Compound	Space group	Method	Result
monoclinic Hg2S2O7	P2	r²SCAN	unit cell volume (Z = 1) 206.2 Å³
wurtzite ZnSe	P63mc	HSE	unit cell volume (4 atoms) 92.80 Å³; volume per atom 23.20 Å³